Simulation summary

According to r2SCAN, a (111)-oriented surface of Mo2Sr5N7 (No. 2) (Sr-terminated, with Sr and N beneath) (remark: The ionisation energy lies outside the usual range, so it may be wrong) has a lowest empty surface level below the bottom of the conduction band of 0.72 eV and a scalar surface stress ½ Tr f (positive if tensile) of 0.4 N/m.
At the r2SCAN level, the (10-11) surface of LuCuO2 (P63/mmc) (ending in half a plane of Lu over O) shows a lowest empty surface level below the bottom of the conduction band of 1.14 eV and a scalar surface stress ½ Tr f (positive if tensile) of 0.0 N/m.
At the r2SCAN+U level, a (100)-oriented surface of MnCr2O4 (manganese(II) chromite) (No. 227) (terminated by a half-occupied layer of Mn, with 2 O beneath) shows a lowest empty surface level below the bottom of the conduction band of 0.58 eV and a scalar surface stress ½ Tr f (positive if tensile) of 2.0 N/m.
At the r2SCAN+U level, a (100)-oriented surface of Mg2TiO5B (No. 55) (terminated by a half-occupied layer of Mg, with 2 O, O, 2 O, B, Ti, Ti, B, 2 O, O, 2 O, 4 Mg and 2 O beneath) shows a lowest empty surface level below the bottom of the conduction band of 0.94 eV and a scalar surface stress ½ Tr f (positive if tensile) of 1.2 N/m.
According to r2SCAN+U, a (10-10)-oriented surface of CoBaO2 (No. 152) (CoO-terminated, with Ba beneath) has a lowest empty surface level below the bottom of the conduction band of 0.87 eV and a scalar surface stress ½ Tr f (positive if tensile) of -0.8 N/m.
According to r2SCAN, a (101)-oriented surface of Cu2La2CaO6 (No. 139) (CuO-terminated, with O beneath) has a lowest empty surface level below the bottom of the conduction band of 0.25 eV and a scalar surface stress ½ Tr f (positive if tensile) of 1.4 N/m.
According to r2SCAN, the (11-20) surface of Li3AlH6 (R-3) (ending in half a plane of Li over 2 H) has a lowest empty surface level below the bottom of the conduction band of 0.41 eV and a scalar surface stress ½ Tr f (positive if tensile) of -0.1 N/m.
According to r2SCAN+rVV10, the (111) surface of Na2Ir(OH)6 (P-1) (ending in 3 H over 3 O) has a lowest empty surface level below the bottom of the conduction band of 0.26 eV and a scalar surface stress ½ Tr f (positive if tensile) of 0.2 N/m.
According to r2SCAN+U, a (01-1)-oriented surface of Co3Ca2O8 (No. 2) (O-terminated, with O and CaCo beneath) has a lowest empty surface level below the bottom of the conduction band of 0.28 eV and a scalar surface stress ½ Tr f (positive if tensile) of 1.3 N/m.